Computed values

At the r²SCAN with spin–orbit coupling level, hole-type charge carriers in alpha-hafnium oxyphosphate shows an absolute Seebeck coefficient S(T = 300 K) at doping level N = 1e+18 cm⁻³ of 712 μV K⁻¹, an absolute Seebeck coefficient S(T = 300 K) at doping level N = 1e+19 cm⁻³ of 513 μV K⁻¹, an absolute Seebeck coefficient S(T = 300 K) at doping level N = 1e+20 cm⁻³ of 316 μV K⁻¹ and an absolute Seebeck coefficient S(T = 300 K) at doping level N = 1e+21 cm⁻³ of 129 μV K⁻¹.